DFT results

Gd$_{2}$AuBi$_{4}$ in P$\bar{4}$m2, tetragonal; SevenNet-0 (machine-learned potential); unit-cell volume (7 atoms) 204.9 Å³
Mg$_{2}$CuAl in P6$_{3}$/mmc, hexagonal; DFT (PBEsol); unit cell volume 138.1 Å³; number of atoms in the cell 8
CsK$_{3}$Ac$_{4}$Cl$_{16}$ in R$\bar{3}$m, rhombohedral; HSE06 hybrid DFT; cell volume (hexagonal axes) 2338 Å³; number of atoms in the cell 72
W$_{3}$Ta$_{3}$B$_{2}$P$_{2}$ in Amm2, orthorhombic; DFT (PBEsol); volume of the conventional unit cell (Z = 2) 263.5 Å³; volume per atom 13.18 Å³